SevenNet-l3i5 (machine-learned potential) predicts that La2YRh3C6 (space group C2) has a transverse speed of sound in a polycrystal of 2.673 km/s and an elastic Debye temperature of 364.5 K.
HSE03 predicts that CdAl2O4 (space group Imma) has a transverse speed of sound in a polycrystal of 4.198 km/s and an elastic Debye temperature of 636.8 K.
DFT-PBEsol gives Mn6ZnGaSn4 (space group P6/mmm) a transverse speed of sound in a polycrystal of 2.724 km/s and an elastic Debye temperature of 347.8 K.
PET-OMat-S (machine-learned potential) predicts that La3Tl3S3TeSe2 (space group Cm) has a transverse speed of sound in a polycrystal of 1.653 km/s and an elastic Debye temperature of 171.9 K.
DFT-PBEsol gives Fe3GaAl2 (space group P4/mmm) a transverse speed of sound in a polycrystal of 3.865 km/s and an elastic Debye temperature of 566.6 K.
PET-MAD-S 1.6 (machine-learned potential) predicts that ordered Hf0.25Zr1.75Si (space group Amm2) has a transverse speed of sound in a polycrystal of 3.414 km/s and an elastic Debye temperature of 418.1 K.
DFT-PBEsol gives Fe2Ga3 (space group P-3m1) a transverse speed of sound in a polycrystal of 2.870 km/s and an elastic Debye temperature of 393.7 K.
DFT-PBEsol gives BaGd2Se3 (space group P-3m1) (remark: not the ground state) a transverse speed of sound in a polycrystal of 2.267 km/s and an elastic Debye temperature of 250.3 K.
PET-OMAD-S (machine-learned potential) predicts that CuAgCdSnSSe3 (space group P1) has a transverse speed of sound in a polycrystal of 1.702 km/s and an elastic Debye temperature of 196.4 K.
SevenNet-0 (machine-learned potential) gives Y10ZnIn (space group I4/mmm) a transverse speed of sound in a polycrystal of 1.065 km/s and an elastic Debye temperature of 115.8 K.
DFT-r2SCAN predicts that ordered In0.25Sc0.75N (space group Imm2) has a transverse speed of sound in a polycrystal of 3.837 km/s and an elastic Debye temperature of 533.3 K.
DFT-PBEsol predicts that Ga2Al5P7 (space group R3m) has a transverse speed of sound in a polycrystal of 4.080 km/s and an elastic Debye temperature of 494.8 K.
DFT-PBEsol predicts that NbAg2 (space group Immm) (on the lattice of NbPt2) has a transverse speed of sound in a polycrystal of 2.444 km/s and an elastic Debye temperature of 328.6 K.
Stillinger-Weber (force field) gives ordered Cd0.2Hg0.8Se0.6S0.4 (space group P1) a transverse speed of sound in a polycrystal of 1.754 km/s and an elastic Debye temperature of 195.5 K.